Q: What does r2SCAN give for orthorhombic Ag3BaCuS3 [Cmcm]?
A: The E_form is -0.76 eV per atom.

Task: estimate the r2SCAN result for hexagonal B4SSc2Zr [P-6m2].
Answer: E_form -1.21 eV per atom

Task: estimate the BEEF-vdW result for Li2CaSiO4 [I-42m].
Answer: E_form -2.74 eV per atom

Task: estimate the r2SCAN+rVV10 result for Hf2ZnN [P63/mmc].
Answer: E_form -1.08 eV per atom

Q: What does PBE give for trigonal Ag2GeTe2 [P-3m1]?
A: The E_form is -0.05 eV per atom.

Task: estimate the r2SCAN result for tetragonal HgPd4PtSe [P4/mmm].
Answer: E_form -0.20 eV per atom

Q: What does r2SCAN give for hexagonal BaPb2Rh3 [P6mm]?
A: The E_form is -0.32 eV per atom.

Q: What does r2SCAN give for TiMo2C2 [P-3m1]?
A: The E_form is -0.51 eV per atom.

Q: What does r2SCAN give for monoclinic Co3Fe5P4 [Pm]?
A: The E_form is -0.40 eV per atom.

Task: estimate the LDA result for TaWSi4 [P4/mmm] (remark: doubtful: it includes the strain energy of another functional's geometry).
Answer: E_form -0.47 eV per atom

Q: What does r2SCAN give for RbClO4 [P4/nbm]?
A: The E_form is -0.68 eV per atom.
Measurements on RbClO4 (Pnma) find a formation enthalpy of -435 kJ/mol (298 K).

Q: What does r2SCAN+U+rVV10 give for Ni(OH)3 [C2]?
A: The E_form is -1.02 eV per atom.
In the lab, Ni(OH)3 (phase not stated) shows a formation enthalpy of -162.1 kcal/mol (298 K).